In experiments on RbCl (Fm-3m) at ambient pressure, the heat capacity is 51 J/(mol K) (283 K) and the standard entropy is 95.9 J/(mol K) (298 K).
Task: estimate the DFT (PBE) result for rock-salt RbCl (space group Fm-3m) (under an applied pressure of 0.5 GPa).
Answer: C_p at room temperature 51.40 J/(mol K) and standard entropy at 298.15 K 95.70 J/(mol K)